{"compound": "In2Ga3Al2P7", "space_group": "R3m", "method": "GFN1-xTB (tight binding)", "conventional cell volume (hexagonal axes, 42 atoms) [Å³]": 967.5, "volume per atom [Å³]": 23.04}